Calculated properties

rhombohedral SbP₃ [R3, No. 146]; DFT (r2SCAN) (remark: doubtful); ε(0): 19
Zr2TaZn [Pmmm]; DFT (r2SCAN); plasma energy: 4.75 eV; √⟨v_F²⟩: 4.45 ×10⁵ m/s; interconnect figure of merit ρλ: 10.5 ×10⁻¹⁶ Ω m²; ωp,min: 3.52 eV; ωp,max: 5.49 eV; ρ0λ along the best axis: 7.70 ×10⁻¹⁶ Ω m²
orthorhombic Pr₂SnS₅ [Pbam, No. 55]; r²SCAN shifted to the HSE06 gap (remark: 4f levels left out); calculated absorption threshold measured from the band-gap energy: 0.17 eV; direct optical absorption onset E_onset at 10 μm⁻¹: 2.39 eV; direct-transition absorption coefficient α(589 nm): 5.4 per μm; theoretical maximum power conversion efficiency of a 0.5 μm thick solar cell from direct absorption: 15.5 %
triclinic C₄H₆CdClN₃O₃S [P1̄, No. 2]; r²SCAN+rVV10; mean Bader effective charge QB of Cd: 1.34 e; mean Bader effective charge QB of C: 0.60 e; mean Bader effective charge QB of O: -1.41 e; mean Bader effective charge QB of N: -0.99 e; mean Bader effective charge QB of H: 0.13 e; mean Bader effective charge QB of S: 3.38 e
Cs2PbBr2Cl4 [I4/mmm]; hybrid DFT (HSE06); calculated direct band gap: 1.76 eV; calculated band gap in the presence of spin-orbit coupling: 1.69 eV; calculated smallest same-k valence-to-conduction gap with SOC: 1.69 eV
InTiVF6 [C2/c]; r²SCAN+U; Néel transition temperature: 5.1 K; mean-field transition temperature TMF: 14 K; Curie–Weiss θ: 0.057 K
monoclinic Sc₂ZnAl₂ [C2/m, No. 12]; DFT (r2SCAN) (remark: metallic, and in good metals electrons carry most of the heat); bulk/shear modulus ratio: 1.86; compressional wave velocity: 6.15 km/s; S-wave velocity VS: 3.44 km/s; mean sound velocity vm: 3.83 km/s; Debye temp.: 427 K; κ_min: 1.0 W/(m·K)
h-BN, N_B-Al_B; hybrid DFT (HSE06) (remark: some electrons of Al_B–N_B(-2) may be the host's own; the host may rearrange around Al_B–N_B(-2)); net magnetic moment of the defect with charge -2: 0 Bohr magnetons
trigonal CsTaTeO₆ [P312, No. 149]; r²SCAN shifted to the HSE06 gap; RI (long-wavelength limit): 1.78; ε∞: 3.18; index of refraction at 589 nm: 1.82; Δn (long-wavelength limit): 0.096; optical anisotropy Δn (589 nm): 0.108; Abbe number (νd): 34
monoclinic Pd₈CuSi₂ [C2/m, No. 12]; DFT (r2SCAN); elastic constant C44: 70.6 GPa; elastic constant C55: 27.4 GPa; elastic constant C66: 61.8 GPa; elastic constant C15: -16.4 GPa; elastic constant C25: 6.1 GPa; elastic constant C35: -2.2 GPa
triclinic InGa₆P₇ [P1, No. 1], neutral v_P (site 3 of 4), 28-atom cell; DFT-LDA; calculated widest band gap in the vicinity of the Fermi level: 0.733 eV; calculated occupied-unoccupied gap: 0.000 eV
TlSnHF6 [P1]; r²SCAN + spin-orbit coupling; spin splitting of the valence band: 0.00 meV; magnitude of the conduction-band spin splitting: 8 meV; k-linear conduction-band spin-splitting coefficient: 0.17 eV Å
delafossite LaCuO2 [R-3m], interstitial H, in the growth that favours it most; r²SCAN with HSE06 band edges (remark: further charges may be stable); formation energy at the VBM for charge state +1: -0.15 eV; formation energy at the VBM for charge state 0: 1.84 eV; formation energy at the VBM for charge state -1: 4.20 eV
trigonal SrYIrO₆ [P3̄1c, No. 163]; DFT (r2SCAN); magnetisation μ0M: 0.17 T; spin polarization ratio at the Fermi level: 100 %
orthorhombic LaBO₃ (110) [Pnma, No. 62]; DFT (r2SCAN); specific surface energy: 0.9 J m-2
orthorhombic PtVO₄ [Cmmm, No. 65]; r²SCAN+U+rVV10; E_f: -1.6 eV atom⁻¹